First-principles data

[HSE06] Co2Ag3 (R-3m) (remark: doubtful: it relaxed to a cell whose proportions differ from the given one's by over 8%): ΔHf = 0.12 eV atom⁻¹
[r2SCAN+SOC] BaCa3Si10O6N12 (P1), electrons: peak relaxation-time-normalized power factor at 300 K = 4.7 ×10¹⁰ W/(m K² s), peak relaxation-time-normalized power factor at 600 K = 9.7 ×10¹⁰ W/(m K² s), peak relaxation-time-normalized power factor at 900 K = 14 ×10¹⁰ W/(m K² s)
[r²SCAN] Mg-Rh-Zn-In compound MgRh4Zn2In (No. 123): atomic volume = 14.4 Å³ per atom
[r2SCAN+U shifted to the HSE06 gap] Rb2Ni(H2P2O7)2·2H2O (No. 2): refractive index at 589 nm for light polarized at 44° to a = 1.52, index of refraction at 51° to the b-axis for a wavelength of 589 nm = 1.54, refractive index at 589 nm at 25° to the c axis = 1.57